Simulation summary

1. MgTiIr₂ in Fm3̄m, no. 225: DFT-r2SCAN bulk modulus divided by modulus of rigidity 1.70, longitudinal speed of sound 5.43 km s⁻¹, shear sound velocity 3.11 km s⁻¹, mean sound speed 3.46 km s⁻¹, Debye temperature TD 422 K, κph,min 1.1 W/(m·K)
2. SmMgPt in P6̄2m, no. 189: DFT-r2SCAN (remark: metallic, and in good metals electrons carry most of the heat) bulk modulus divided by modulus of rigidity 3.77, longitudinal speed of sound 3.55 km s⁻¹, shear sound velocity 1.57 km s⁻¹, mean sound speed 1.77 km s⁻¹, Debye temperature TD 188 K, κph,min 0.47 W/(m·K)
3. Ba2Te2S5 in P-1: r2SCAN+rVV10 bulk modulus divided by modulus of rigidity 2.61, longitudinal speed of sound 3.11 km s⁻¹, shear sound velocity 1.57 km s⁻¹, mean sound speed 1.76 km s⁻¹, Debye temperature TD 168 K, κph,min 0.36 W/(m·K)
4. Sr₃Ga₂TaO₉ in P3̄m1, no. 164: DFT-r2SCAN (remark: metallic, and in good metals electrons carry most of the heat) bulk modulus divided by modulus of rigidity 1.91, longitudinal speed of sound 6.66 km s⁻¹, shear sound velocity 3.70 km s⁻¹, mean sound speed 4.12 km s⁻¹, Debye temperature TD 533 K, κph,min 1.5 W/(m·K)
5. Sc₈CO₄N₃ in R3̄m, no. 166: DFT-r2SCAN (remark: metallic, and in good metals electrons carry most of the heat) bulk modulus divided by modulus of rigidity 1.36, longitudinal speed of sound 9.37 km s⁻¹, shear sound velocity 5.71 km s⁻¹, mean sound speed 6.30 km s⁻¹, Debye temperature TD 835 K, κph,min 2.3 W/(m·K)
6. Co₇Ga₃ in C2/m, no. 12: DFT-r2SCAN (remark: metallic, and in good metals electrons carry most of the heat) bulk modulus divided by modulus of rigidity 2.07, longitudinal speed of sound 5.82 km s⁻¹, shear sound velocity 3.15 km s⁻¹, mean sound speed 3.52 km s⁻¹, Debye temperature TD 463 K, κph,min 1.3 W/(m·K)
7. Ni₂InSeS₂ in Cc, no. 9: DFT-r2SCAN bulk modulus divided by modulus of rigidity 2.69, longitudinal speed of sound 4.31 km s⁻¹, shear sound velocity 2.15 km s⁻¹, mean sound speed 2.41 km s⁻¹, Debye temperature TD 264 K, κph,min 0.65 W/(m·K)
8. H-type La₂Si₂O₇: DFT-r2SCAN bulk modulus divided by modulus of rigidity 1.95, longitudinal speed of sound 5.42 km s⁻¹, shear sound velocity 2.99 km s⁻¹, mean sound speed 3.34 km s⁻¹, Debye temperature TD 420 K, κph,min 1.1 W/(m·K)
9. C13H15BrO3 in P21: r2SCAN+rVV10 bulk modulus divided by modulus of rigidity 2.38, longitudinal speed of sound 3.29 km s⁻¹, shear sound velocity 1.71 km s⁻¹, mean sound speed 1.91 km s⁻¹, Debye temperature TD 267 K, κph,min 0.82 W/(m·K)
10. Ca4Pd2PtAg in R-3m: DFT-r2SCAN (remark: metallic, and in good metals electrons carry most of the heat) bulk modulus divided by modulus of rigidity 2.26, longitudinal speed of sound 3.86 km s⁻¹, shear sound velocity 2.03 km s⁻¹, mean sound speed 2.27 km s⁻¹, Debye temperature TD 241 K, κph,min 0.56 W/(m·K)
11. Gd₂Ni₂O₅ in P4/mmm, no. 123: r2SCAN+U bulk modulus divided by modulus of rigidity 2.59, longitudinal speed of sound 5.26 km s⁻¹, shear sound velocity 2.66 km s⁻¹, mean sound speed 2.98 km s⁻¹, Debye temperature TD 392 K, κph,min 1.2 W/(m·K)
12. Y5Sn2Ge2 in Cmce: DFT-r2SCAN (remark: metallic, and in good metals electrons carry most of the heat) bulk modulus divided by modulus of rigidity 2.17, longitudinal speed of sound 4.23 km s⁻¹, shear sound velocity 2.26 km s⁻¹, mean sound speed 2.53 km s⁻¹, Debye temperature TD 252 K, κph,min 0.55 W/(m·K)
13. IrTa(PO₄)₃ in P1, no. 1: DFT-r2SCAN bulk modulus divided by modulus of rigidity 1.47, longitudinal speed of sound 5.04 km s⁻¹, shear sound velocity 3.01 km s⁻¹, mean sound speed 3.33 km s⁻¹, Debye temperature TD 418 K, κph,min 1.1 W/(m·K)
14. NiCrO₃ in P1̄, no. 2: r2SCAN+U bulk modulus divided by modulus of rigidity 2.05, longitudinal speed of sound 7.83 km s⁻¹, shear sound velocity 4.26 km s⁻¹, mean sound speed 4.75 km s⁻¹, Debye temperature TD 666 K, κph,min 2.0 W/(m·K)
15. SrAgIn₆ in P4/mmm, no. 123: DFT-r2SCAN (remark: metallic, and in good metals electrons carry most of the heat) bulk modulus divided by modulus of rigidity 3.39, longitudinal speed of sound 3.07 km s⁻¹, shear sound velocity 1.41 km s⁻¹, mean sound speed 1.59 km s⁻¹, Debye temperature TD 158 K, κph,min 0.36 W/(m·K)
16. YCu₆Al₆ in Immm, no. 71: DFT-r2SCAN (remark: metallic, and in good metals electrons carry most of the heat) bulk modulus divided by modulus of rigidity 1.46, longitudinal speed of sound 6.49 km s⁻¹, shear sound velocity 3.88 km s⁻¹, mean sound speed 4.30 km s⁻¹, Debye temperature TD 528 K, κph,min 1.3 W/(m·K)
17. CaFe₂(PO₄)₂(OH) in Pbam, no. 55: r2SCAN+U bulk modulus divided by modulus of rigidity 2.12, longitudinal speed of sound 7.03 km s⁻¹, shear sound velocity 3.78 km s⁻¹, mean sound speed 4.23 km s⁻¹, Debye temperature TD 565 K, κph,min 1.6 W/(m·K)
18. Sc4Rh2CuGa in R-3m: DFT-r2SCAN (remark: metallic, and in good metals electrons carry most of the heat) bulk modulus divided by modulus of rigidity 2.78, longitudinal speed of sound 5.29 km s⁻¹, shear sound velocity 2.61 km s⁻¹, mean sound speed 2.93 km s⁻¹, Debye temperature TD 338 K, κph,min 0.88 W/(m·K)
19. SrCuSi2 in P21/m: DFT-r2SCAN (remark: metallic, and in good metals electrons carry most of the heat) bulk modulus divided by modulus of rigidity 1.46, longitudinal speed of sound 5.68 km s⁻¹, shear sound velocity 3.40 km s⁻¹, mean sound speed 3.76 km s⁻¹, Debye temperature TD 418 K, κph,min 0.97 W/(m·K)
20. PrNi3 in R-3m: DFT-r2SCAN (remark: metallic, and in good metals electrons carry most of the heat) bulk modulus divided by modulus of rigidity 2.70, longitudinal speed of sound 4.70 km s⁻¹, shear sound velocity 2.34 km s⁻¹, mean sound speed 2.63 km s⁻¹, Debye temperature TD 317 K, κph,min 0.86 W/(m·K)
21. ScTi₂GaC in P4/mmm, no. 123: DFT-r2SCAN (remark: metallic, and in good metals electrons carry most of the heat) bulk modulus divided by modulus of rigidity 1.33, longitudinal speed of sound 7.67 km s⁻¹, shear sound velocity 4.70 km s⁻¹, mean sound speed 5.19 km s⁻¹, Debye temperature TD 622 K, κph,min 1.5 W/(m·K)
22. ZrPd₄In₃ in P4/mmm, no. 123: DFT-r2SCAN (remark: metallic, and in good metals electrons carry most of the heat) bulk modulus divided by modulus of rigidity 3.44, longitudinal speed of sound 4.34 km s⁻¹, shear sound velocity 1.99 km s⁻¹, mean sound speed 2.24 km s⁻¹, Debye temperature TD 256 K, κph,min 0.68 W/(m·K)
23. NaSi₆ in Cmcm, no. 63: DFT-r2SCAN (remark: metallic, and in good metals electrons carry most of the heat) bulk modulus divided by modulus of rigidity 2.08, longitudinal speed of sound 7.51 km s⁻¹, shear sound velocity 4.06 km s⁻¹, mean sound speed 4.53 km s⁻¹, Debye temperature TD 506 K, κph,min 1.2 W/(m·K)
24. SrB₂Se₄ in Cc, no. 9: DFT-r2SCAN bulk modulus divided by modulus of rigidity 1.94, longitudinal speed of sound 3.51 km s⁻¹, shear sound velocity 1.94 km s⁻¹, mean sound speed 2.16 km s⁻¹, Debye temperature TD 224 K, κph,min 0.50 W/(m·K)
25. LaCu4Au8 in I4/mmm: DFT-r2SCAN (remark: metallic, and in good metals electrons carry most of the heat) bulk modulus divided by modulus of rigidity 4.40, longitudinal speed of sound 3.42 km s⁻¹, shear sound velocity 1.43 km s⁻¹, mean sound speed 1.62 km s⁻¹, Debye temperature TD 187 K, κph,min 0.53 W/(m·K)
26. Ti₂TaNb₈ in C2/m, no. 12: DFT-r2SCAN (remark: metallic, and in good metals electrons carry most of the heat) bulk modulus divided by modulus of rigidity 7.00, longitudinal speed of sound 4.72 km s⁻¹, shear sound velocity 1.63 km s⁻¹, mean sound speed 1.86 km s⁻¹, Debye temperature TD 212 K, κph,min 0.65 W/(m·K)
27. In2S3 in Fddd: DFT-r2SCAN bulk modulus divided by modulus of rigidity 1.68, longitudinal speed of sound 4.43 km s⁻¹, shear sound velocity 2.55 km s⁻¹, mean sound speed 2.84 km s⁻¹, Debye temperature TD 297 K, κph,min 0.65 W/(m·K)
28. Y₂ScRh₅B₂ in P4/mbm, no. 127: DFT-r2SCAN (remark: metallic, and in good metals electrons carry most of the heat) bulk modulus divided by modulus of rigidity 2.08, longitudinal speed of sound 5.72 km s⁻¹, shear sound velocity 3.10 km s⁻¹, mean sound speed 3.45 km s⁻¹, Debye temperature TD 418 K, κph,min 1.1 W/(m·K)
29. Sr₃AlTi₂O₉ in P3̄m1, no. 164: DFT-r2SCAN (remark: metallic, and in good metals electrons carry most of the heat) bulk modulus divided by modulus of rigidity 1.62, longitudinal speed of sound 8.06 km s⁻¹, shear sound velocity 4.70 km s⁻¹, mean sound speed 5.21 km s⁻¹, Debye temperature TD 685 K, κph,min 1.9 W/(m·K)
30. K₃AuSe₂ in R3̄c, no. 167: r2SCAN+rVV10 bulk modulus divided by modulus of rigidity 2.48, longitudinal speed of sound 2.88 km s⁻¹, shear sound velocity 1.48 km s⁻¹, mean sound speed 1.65 km s⁻¹, Debye temperature TD 152 K, κph,min 0.31 W/(m·K)
31. Y₃GaSe₆ in Cmc2₁, no. 36: r2SCAN+rVV10 bulk modulus divided by modulus of rigidity 2.10, longitudinal speed of sound 4.33 km s⁻¹, shear sound velocity 2.34 km s⁻¹, mean sound speed 2.61 km s⁻¹, Debye temperature TD 263 K, κph,min 0.57 W/(m·K)
32. ordered Sr₀.₅Ca₁.₅LaSbO₆ in P1, no. 1: DFT-r2SCAN bulk modulus divided by modulus of rigidity 2.03, longitudinal speed of sound 6.33 km s⁻¹, shear sound velocity 3.45 km s⁻¹, mean sound speed 3.85 km s⁻¹, Debye temperature TD 477 K, κph,min 1.3 W/(m·K)